When the MgAl₂O₄(100) (Fd3̄m)/Cu₂HgGeS₄(001) (I4̄2m) interface is calculated with r2SCAN+rVV10 with HSE06 band edges, the band offset VBM(MgAl₂O₄) − VBM(Cu₂HgGeS₄) is -3.50 eV and the band offset CBM(MgAl₂O₄) − CBM(Cu₂HgGeS₄) is 2.68 eV.
We ran r2SCAN+rVV10 with HSE06 band edges on the ZnSnAs₂(100) (I4̄2d)/MgO(100) (Fm3̄m) interface and found that its band offset VBM(ZnSnAs₂) − VBM(MgO) is 3.02 eV and its band offset CBM(ZnSnAs₂) − CBM(MgO) is -3.03 eV.
We ran r2SCAN+rVV10 with HSE06 band edges on the AgI(110) (F4̄3m)/Si(110) (Fd3̄m) interface, fit 3 and found that its band offset VBM(AgI) − VBM(Si) is -0.688 eV and its band offset CBM(AgI) − CBM(Si) is 0.473 eV.
We ran r2SCAN+rVV10 with HSE06 band edges on P21/c Ba3P14(010) on Fm-3m ScN(100) and found that its band offset VBM(Ba₃P₁₄) − VBM(ScN) is -0.892 eV and its band offset CBM(Ba₃P₁₄) − CBM(ScN) is 0.620 eV.
When the ZnSiAs₂(100) (I4̄2d)/ZnGeAs₂(100) (I4̄2d) interface, fit 3 is calculated with HSE06 (remark: not checked against measurements), the band offset VBM(ZnSiAs₂) − VBM(ZnGeAs₂) is -0.22 eV and the band offset CBM(ZnSiAs₂) − CBM(ZnGeAs₂) is 0.42 eV.
We ran r2SCAN+rVV10 with HSE06 band edges on the AgCuS(001) (Cmcm)/La₂SiO₅(100) (P2₁/c) interface and found that its band offset VBM(AgCuS) − VBM(La₂SiO₅) is 2.41 eV and its band offset CBM(AgCuS) − CBM(La₂SiO₅) is -2.71 eV.
We ran r2SCAN+rVV10 with HSE06 band edges on the PrOCl(001) (P4/nmm)/MoSe₂(0001) (P6₃/mmc) interface (remark: 4f levels left out) and found that its band offset VBM(PrOCl) − VBM(MoSe₂) is -2.60 eV and its band offset CBM(PrOCl) − CBM(MoSe₂) is 1.89 eV.
We ran r2SCAN+rVV10 with HSE06 band edges on the BaSb₂O₆(112̄0) (P3̄1m)/Ga₂O₃(100) (C2/m) interface and found that its band offset VBM(BaSb₂O₆) − VBM(Ga₂O₃) is -0.399 eV and its band offset CBM(BaSb₂O₆) − CBM(Ga₂O₃) is 0.299 eV.
When the CuAlTe₂(001) (I4̄2d)/CdZnTe₂(001) (P4̄m2) [zincblende (100)] interface is calculated with r2SCAN+rVV10 (remark: not checked against measurements), the band offset VBM(CuAlTe₂) − VBM(CdZnTe₂) is 0.52 eV and the band offset CBM(CuAlTe₂) − CBM(CdZnTe₂) is 0.96 eV.
We ran r2SCAN+rVV10 with HSE06 band edges on F-43m InP(110) on P63/m Ba4Ta2O9(0001), fit 2 and found that its band offset VBM(InP) − VBM(Ba₄Ta₂O₉) is 2.08 eV and its band offset CBM(InP) − CBM(Ba₄Ta₂O₉) is -2.13 eV.
We ran r2SCAN+rVV10 with HSE06 band edges on P63/mmc WSe2(0001) on Fm-3m RbCl(100) and found that its band offset VBM(WSe₂) − VBM(RbCl) is 2.25 eV and its band offset CBM(WSe₂) − CBM(RbCl) is -2.62 eV.
We ran r2SCAN+rVV10 with HSE06 band edges on Imm2 SrSi6N8(010) on Pbca HfO2(010) and found that its band offset VBM(SrSi₆N₈) − VBM(HfO₂) is 1.87 eV and its band offset CBM(SrSi₆N₈) − CBM(HfO₂) is 0.30 eV.
We ran r2SCAN+rVV10 with HSE06 band edges on the Zn₃P₂(100) (P4₂/nmc)/Cu₃NbS₄(110) (P4̄3m) interface, fit 2 and found that its band offset VBM(Zn₃P₂) − VBM(Cu₃NbS₄) is 1.55 eV and its band offset CBM(Zn₃P₂) − CBM(Cu₃NbS₄) is 0.141 eV.
We ran r2SCAN+rVV10 with HSE06 band edges on the ScN(100) (Fm3̄m)/MoSe₂(0001) (P6₃/mmc) interface and found that its band offset VBM(ScN) − VBM(MoSe₂) is 0.535 eV and its band offset CBM(ScN) − CBM(MoSe₂) is 0.0565 eV.
We ran r2SCAN+rVV10 with HSE06 band edges on the LiZnP(110) (F4̄3m)/WSe₂(0001) (P6₃/mmc) interface and found that its band offset VBM(LiZnP) − VBM(WSe₂) is 0.634 eV and its band offset CBM(LiZnP) − CBM(WSe₂) is 1.07 eV.
When F-43m ZnTe(110) on Pbcm PbO(100) is calculated with r2SCAN+rVV10 with HSE06 band edges, the band offset VBM(ZnTe) − VBM(PbO) is 0.185 eV and the band offset CBM(ZnTe) − CBM(PbO) is -0.681 eV.
We ran r2SCAN+rVV10 with HSE06 band edges on the MgGeAs₂(001) (I4̄2d)/Ga₂O₃(100) (C2/m) interface and found that its band offset VBM(MgGeAs₂) − VBM(Ga₂O₃) is 2.96 eV and its band offset CBM(MgGeAs₂) − CBM(Ga₂O₃) is 0.31 eV.
We ran r2SCAN+rVV10 with HSE06 band edges on R-3m RbSmO2(10-14) on I41/a BaMoO4(112) (remark: 4f levels left out) and found that its band offset VBM(RbSmO₂) − VBM(BaMoO₄) is 1.64 eV and its band offset CBM(RbSmO₂) − CBM(BaMoO₄) is 1.00 eV.
We ran r2SCAN+rVV10 with HSE06 band edges on the AgAlTe₂(110) (I4̄2d)/AlSb(110) (F4̄3m) interface and found that its band offset VBM(AgAlTe₂) − VBM(AlSb) is -0.496 eV and its band offset CBM(AgAlTe₂) − CBM(AlSb) is -0.0883 eV.
When the CdTe(110) (F4̄3m)/LaFeO₃(100) (Pnma) interface is calculated with r2SCAN+rVV10 with HSE06 band edges, the band offset VBM(CdTe) − VBM(LaFeO₃) is 1.61 eV and the band offset CBM(CdTe) − CBM(LaFeO₃) is -0.76 eV.
We ran r2SCAN+rVV10 with HSE06 band edges on the PrSF(001) (P4/nmm)/BaHBr(001) (P4/nmm) interface (remark: 4f levels left out) and found that its band offset VBM(PrSF) − VBM(BaHBr) is -0.33 eV and its band offset CBM(PrSF) − CBM(BaHBr) is -2.34 eV.
We ran r2SCAN+rVV10 with HSE06 band edges on the PbF₂(111) (Fm3̄m)/BaF₂(111) (Fm3̄m) interface and found that its band offset VBM(PbF₂) − VBM(BaF₂) is 2.14 eV and its band offset CBM(PbF₂) − CBM(BaF₂) is -1.27 eV.
When the GaAs(100) (F4̄3m)/ZnSnAs₂(100) (I4̄2d) interface, fit 3 is calculated with HSE06 (remark: not checked against measurements), the band offset VBM(GaAs) − VBM(ZnSnAs₂) is -0.21 eV and the band offset CBM(GaAs) − CBM(ZnSnAs₂) is 0.46 eV.
When the BaTe(100) (Fm3̄m)/PbBr₂(100) (Pnma) interface is calculated with r2SCAN+rVV10 with HSE06 band edges, the band offset VBM(BaTe) − VBM(PbBr₂) is 1.79 eV and the band offset CBM(BaTe) − CBM(PbBr₂) is 0.324 eV.